DFT results

Crystal; Method; Remark; Result
SrGeO3/KNb0.75Sb0.25O3 heterostructure grown on SrTiO3(001); a dielectric-dependent hybrid + SOC; this method failed a lab check: barrier for electrons; electron barrier from the first layer into the second 0.558 eV
InAlAs (In fraction 0.1875)/InGaP (In fraction 0.875) heterostructure grown on InP(001); HSE06 + SOC; -; "electron barrier from the first layer into the second -0.467 eV; hole barrier from the first layer into the second 0.059 eV; calculated first layer's gap 1.753 eV; calculated second layer's gap 1.345 eV"
In0.0625Al0.625Ga0.3125N/GaN heterostructure grown on GaN(0001); HSE06 + SOC; -; "electron barrier from the first layer into the second -0.521 eV; calculated first layer's gap 4.17 eV; calculated second layer's gap 3.22 eV"
In0.8125Ga0.1875As0.1875P0.8125/InAsP (P fraction 0.6875) heterostructure grown on InP(001); HSE06 + SOC; -; "electron barrier from the first layer into the second -0.089 eV; hole barrier from the first layer into the second -0.085 eV; calculated first layer's gap 1.194 eV; calculated second layer's gap 1.020 eV"